Computed values

Lu2Sn2O7 (space group Fd-3m), temperature: 300, mass of: Lu, mass: 40.0 by Boltzmann equation in r2SCAN, with Lu's mass set to 40 -> Tr(κph)/3 at T = 300 K from the phonon Boltzmann equation at the r2SCAN level, with one atomic species assigned a different mass 3.87 W/mK, r2SCAN Boltzmann-transport lattice thermal conductivity κl along the best-conducting direction at 300 K after mass substitution on one element 3.87 W/mK, r2SCAN BTE phonon thermal conductivity κph in the direction of poorest heat conduction at 300 K, with one element assigned a different mass 3.87 W/mK, κ_lat anisotropy ratio (max/min) at 300 K from the r2SCAN phonon BTE with mass substitution on a single element 1.00, κ_lat (avg., isotopically pure, 300 K, r2SCAN-BTE, mass of one element modified) 3.87 W/mK, r²SCAN BTE mode-averaged phonon linewidth normalized by frequency at 300 K with mass substitution on one element 5.94 %
CdZn7O8 (space group No. 156), temperature: 300, mass of: Cd, mass: 24.3 by Boltzmann equation in r2SCAN, with Cd's mass set to 24.3 -> Tr(κph)/3 at T = 300 K from the phonon Boltzmann equation at the r2SCAN level, with one atomic species assigned a different mass 20.49 W/mK, r2SCAN Boltzmann-transport lattice thermal conductivity κl along the best-conducting direction at 300 K after mass substitution on one element 22.36 W/mK, r2SCAN BTE phonon thermal conductivity κph in the direction of poorest heat conduction at 300 K, with one element assigned a different mass 19.55 W/mK, κ_lat anisotropy ratio (max/min) at 300 K from the r2SCAN phonon BTE with mass substitution on a single element 1.14, κ_lat (avg., isotopically pure, 300 K, r2SCAN-BTE, mass of one element modified) 21.94 W/mK, r²SCAN BTE mode-averaged phonon linewidth normalized by frequency at 300 K with mass substitution on one element 1.04 %